DFT results

At the CHGNet 0.3.0 (machine-learned potential) level, barite-type CrBaO₄ shows a volume of the unit cell of 395.4 Å³ and a number of atoms in the cell of 24. At the DFT (r2SCAN) level, ZnLiRbS₂ (I-4m2) shows a volume of the unit cell (10 atoms) of 215.8 Å³ and a volume per atom of 21.58 Å³. According to DFT (r2SCAN), Sn₄Sr₂PbBaO₁₂ (I4/mmm) has a volume of the unit cell of 546.4 Å³ and a number of formula units Z of 2. At the PET-OMat-S (machine-learned potential) level, PdHf₂ (I4/mmm) shows a volume of the unit cell (Z = 2) of 117.3 Å³. According to SevenNet-0 (machine-learned potential), K2SeI4 (I4/mmm) has a volume of the unit cell (Z = 2) of 635.2 Å³. According to DFT (r2SCAN), AgLaOSe (P4/nmm) has a volume of the unit cell of 160.6 Å³ and a number of atoms in the cell of 8. At the DFT (LDA) level, CoKSe₂ (R-3m) shows a volume of the unit cell (hexagonal axes) of 238.8 Å³ and a number of atoms in the cell of 12. According to DFT (LDA), Sc₂GeSnO₇ (Cm) has a volume of the unit cell (22 atoms) of 284.8 Å³ and a volume per atom of 12.94 Å³. At the MACE-MPA-0 (machine-learned potential) level, L12 Pd3Pt (Pm-3m) shows a volume of the unit cell of 61.69 Å³ and a number of formula units Z of 1. According to MACE-MPA-0+D3(BJ) (machine-learned potential), VGaO₄ (Cmmm) has a volume of the unit cell of 121.4 Å³, a number of atoms in the cell of 12 and a volume per atom of 10.12 Å³. At the DFT (LDA) level, In₂MgS₄ (I-4) shows a volume of the unit cell of 334.2 Å³ and a number of atoms in the cell of 14. According to rev-vdW-DF2, ScB3N4 (Pmm2) has a volume of the unit cell of 84.97 Å³ and a number of atoms in the cell of 8. According to r2SCAN+rVV10, Bi₅Ag₂Sr₅ (C2/m) has a volume of the unit cell (24 atoms) of 787.2 Å³. According to DFT (r2SCAN), Ni₂W₃N (P4₁32) has a volume of the unit cell (24 atoms) of 290.6 Å³ and a volume per atom of 12.11 Å³. At the BEEF-vdW level, CuPd₃ (P6₃/mmc) shows a volume of the unit cell of 120.1 Å³ and a number of atoms in the cell of 8. At the MS2 level, rock-salt HfN shows a volume of the unit cell of 90.86 Å³ and a number of formula units Z of 4. At the DFT (PBEsol) level, Cd₄S₂SeTe (P3m1) shows a volume of the unit cell of 222.9 Å³ and a number of atoms in the cell of 8. According to DFT (PBEsol), In₄S₂TeSe₃ (P1) has a volume of the unit cell of 288.9 Å³ and a number of formula units Z of 1. According to DFT (PBEsol), InScLa₂O₆ (C2/m) has a volume of the unit cell of 270.1 Å³ and a number of formula units Z of 2. At the MACE-MPA-0 (machine-learned potential) level, rock-salt AgCl (Fm-3m) shows a volume of the unit cell of 178.1 Å³, a number of formula units Z of 4 and a volume per atom of 22.27 Å³. At the r2SCAN+D3(BJ) level, rhombohedral perovskite CuLaO₃ shows a volume of the unit cell (hexagonal axes) of 339.8 Å³, a number of atoms in the cell of 30 and a volume per atom of 11.33 Å³. According to hybrid DFT (HSE06), delta-TaN (Fm-3m) has a volume of the unit cell of 84.06 Å³ and a number of formula units Z of 4. According to MACE-MPA-0 (machine-learned potential), Co₇W (Pmm2) has a volume of the unit cell (8 atoms) of 91.11 Å³. According to DFT (PBEsol), AlBPN (Pmc2₁) has a volume of the unit cell (8 atoms) of 92.36 Å³ and a volume per atom of 11.54 Å³.